DFT results

At the r2SCAN+rVV10 level, Ag3KTeSe (space group P-1) shows a V/N of 26 A^3/atom.
According to r2SCAN, Al2Fe6Y3 (space group Im-3m) has a V/N of 17 A^3/atom.
At the r2SCAN level, Ru4La2Ge3P (space group P4mm) shows a V/N of 18 A^3/atom.
At the HSE06 level, CuAgB2S4 (space group I-4) (+2.4% biaxial strain in the (100) plane) shows a V/N of 16 A^3/atom.